First-principles data

Q: What does r2SCAN+rVV10 with HSE06 band edges give for tetragonal ZrS (001)/4H SiC (112̄0) (remark: this method failed a lab check: a barrier's change between two metals on one substrate)?
A: The Schottky barrier Φ_n is 1.15 eV and the Schottky barrier Φ_p is 1.99 eV.